Crystal & Space group & Case & Theory & Theoretical band gap [eV] & lab value \\
\hline
Rb2PtSe2 & Immm, orthorhombic & - & DD-RSH-CAM & 2.74 & - \\
Pb3Ge2S2Se3 & R3m, rhombohedral & - & LC-ωPBE & 4.49 & - \\
Fr2PbO3 & Cmcm, orthorhombic & - & HSE06 hybrid DFT & 2.60 & - \\
BaSrMnTe3 & Pnma, orthorhombic & - & HSE06 hybrid DFT & 2.08 & - \\
AgTi3Se6 & R-3 & - & GGA-PBEsol & 0.00 & - \\
AgGa3As2Se2 & P-4m2, tetragonal & - & HSE06 hybrid DFT & 0.94 & - \\
ZnSbP & I212121, orthorhombic & lattice fixed to that of ZnAsP & HSE06 hybrid DFT & 0.53 & - \\
CsCdUI6 & P312, trigonal & - & HSE06 hybrid DFT & 2.12 & - \\
Ni9ZnSn2 & P4/mmm, tetragonal & - & GGA-PBEsol & 0.00 & - \\
Ruddlesden-Popper SrLa2Al2O7 & - & - & HSE06 hybrid DFT & 4.38 & - \\
V9Nb2 & C2/m, monoclinic & - & vdW-DF3-opt2 & 0.00 & - \\
Ir3Rh & - & (0001) film, about 11 Å thick & DFT-LDA & 0.00 & - \\
BeCN2 & I-4m2, tetragonal & - & r2SCAN meta-GGA & 4.13 & - \\
BeHg5Se4Te2 & P3m1, trigonal & - & r2SCAN meta-GGA & 0.00 & - \\
Pt4Pb & I4/m & - & HSE12s & 0.00 & - \\
SrPt3Au2 & P6/mmm & - & HSE06 hybrid DFT & 0.00 & - \\
Ag2Bi & Fd-3m, cubic & - & r2SCAN meta-GGA & 0.00 & - \\
Ru6Ag6CuNi3 & Fmm2, orthorhombic & strained +4.5% in shear between [001] and [100] & HSEsol & 0.00 & - \\
MgMoN2 & P63/mmc, hexagonal & uniaxially strained by -0.8% along [11-20] & GLLB-SC & 1.25 & - \\
CaNiSi2 & P63/mmc & (11-20) surface, 3.8 Å film & HISS & 0.00 & - \\
Nb2TiC3 & C2/m, monoclinic & (010) slab, film 14.0 angstroms in thickness & r²SCAN+D3(BJ) & 0.00 & - \\
Hf(SO4)2·4H2O & Fddd & - & HSE06 hybrid DFT & 6.66 & - \\
C6H10Cl2CuN14 & P21/c, monoclinic & - & HSE06 hybrid DFT & 3.05 & - \\
Mg2Pt & I4/mcm, tetragonal & - & HSE06 hybrid DFT & 0.00 & - \\
CuIn4AlS8 & P-42m, tetragonal & lattice fixed to that of CuIn4AlSe8 & GGA-PBEsol & 0.35 & - \\
Mg2CdZnO4 & R-3m, rhombohedral & - & r²SCANh & 3.26 & - \\
ScZnAl & Immm, orthorhombic & - & r2SCAN meta-GGA & 0.00 & - \\
NbCuNi & Imma, orthorhombic & superlattice with 1/1 periodicity & TM & 0.00 & - \\
CmCl5 & P-1 & - & HSE06 hybrid DFT & 4.41 & - \\
beta-SnSe & - & +2% strain along the [001] axis, no transverse cell relaxation & mBJ & 0.60 & unstrained SnSe (orthorhombic distorted rocksalt): band gap = 0.9 eV \\
Ru7Ge4 & Imm2 & - & BEEF-vdW & 0.00 & - \\
CuGa5Te8 & C2, monoclinic & - & HSE06 hybrid DFT & 0.83 & - \\